DFT results

formula & space group & functional & result \\
\hline
Cs2Te2S & P21 & r2SCAN+rVV10 & heat of formation -0.96 eV per atom \\
TaPt$_{2}$Cu & I4/mmm & HSE06 & min. optical phonon freq. at Γ (imag. as negative) 121.8 1/cm \\
Sr4OSe3 & Pmmm & MACE-MPA-0 (machine-learned potential) & heat of formation -2.13 eV per atom \\
ZrPtGa & P$\bar{6}$2c & r2SCAN & unscreened plasma energy of the conduction electrons 1.80 eV; minimum principal-axis bare plasma energy ħω_p,min 1.06 eV; lowest volume plasmon energy E$_{p}$ 15.56 eV; α$_{s}$ (opaque sample) 46 %; daylight transmittance of a 10 nm film 15 %; hyperbolic spectral bandwidth Δ(ħω) 0.00 eV \\